Formula; Symmetry; System; Functional; Remark; Result
C8H14Cl2Cu2N4S2; P2_1/c; -; r²SCAN+rVV10; -; valence-band separation E_v1 − E_v2 0.00 eV
Al7BN8; Cm; Be_B; HSE; further charges may be stable; "zero-phonon line energy E_ZPL for capture of an electron by the defect with charge 0 4.29 eV; reorganisation energy λ for electron capture by a centre of charge 0 1.15 eV; average vibrational quantum for electron capture by a centre of charge 0 70 meV; Huang–Rhys factor (lower bound) for electron capture in the 0 charge state 16.5; classical activation energy for non-radiative electron capture by a centre of charge 0 2.14 eV; vertical emission energy for radiative electron capture by the 0 state 3.14 eV"
C12H10CdN2O4; I4122; -; r²SCAN+rVV10; -; "distance to the convex hull 193 meV/atom; cohesive energy 5.08 eV atom⁻¹; ρ 2.01 g/cm^3"
CuH6O14Pb4S2; P-1; -; r²SCAN shifted to the HSE06 gap; -; "lowest photon energy with direct absorption coefficient α_dir ≥ 1 μm⁻¹ 5.36 eV; theoretical absorption onset relative to the band gap 1.01 eV; lowest photon energy with direct absorption coefficient α_dir ≥ 10 μm⁻¹ 6.15 eV; coefficient of direct absorption for 589 nm light 0.00 per μm; ideal solar cell efficiency for a 0.5 μm thick absorber with direct absorption only 0.0 %"
Cs2LiRhF6; P-3m1; -2% uniaxial strain along [11-20]; HSE; -; theoretical E_gap 4.8 eV
SnSb2Te4(0001) [R-3m] on top of Si(110) [Fd-3m], coincidence cell 3; -; -; r²SCAN+rVV10 with HSE06 band edges; -; "VBO (SnSb2Te4 relative to Si) 0.501 eV; CBO (SnSb2Te4 relative to Si) -0.396 eV"
BrCl2I; Cm; -; HSE06+D3(BJ); doubtful: the cell and its end members may not have kept one structure; mixing energy relative to ICl and BrCl in the Cm structure 17.88 meV/atom
K2NaAlO3; Cmme; -; HSE; -; theoretical E_gap 4.8 eV
As2MgO6; P6_3/mcm; T = 600 K; r²SCAN; -; "lattice component of thermal conductivity (κ_l) 7.4 W/(m K); κ_L (isotopically pure) 7.4 W/(m K); lattice thermal conductivity at a grain size of 100 nm 6.1 W/(m K); phonon thermal diffusivity D_ph 2.1 mm²/s; heat capacity at constant volume (C_v) 3.60 MJ/(m³ K); heat-capacity-weighted anharmonic linewidth-to-frequency ratio in percent 3.9"
Ag2AuSn2; P-1; -; r²SCAN; -; "number of electrons in occupied 4d states per Ag atom 9.8; occupied Ag 4d band center relative to the Fermi level -5.15 eV; number of electrons in occupied 5d states per Au atom 9.7; occupied Au 5d band center relative to the Fermi level -4.85 eV; number of electrons in occupied 5s states per Sn atom 1.7; occupied Sn 5s band center relative to the Fermi level -7.22 eV"
Tutton salt Tl2Cu(SeO4)2·6H2O; -; -; r²SCAN; -; "elastic constant C11 38.9 GPa; elastic constant C12 17.7 GPa; elastic constant C13 23.9 GPa; elastic constant C22 37.8 GPa; elastic constant C23 16.8 GPa; elastic constant C33 38.8 GPa"
AuCaLa; P-62m; -; r²SCAN; -; "average Ca Bader charge 1.23 e; average La Bader charge 1.18 e; average Au Bader charge -2.41 e"